DFT results

r²SCAN predicts that the Sm 3d core level of orthorhombic samarium orthoaluminate (reference: fcc samarium, in space group 225) has a core-level shift of -0.42 eV, an initial-state core-level shift of -2.80 eV and a screening contribution to the core-level shift of 2.38 eV.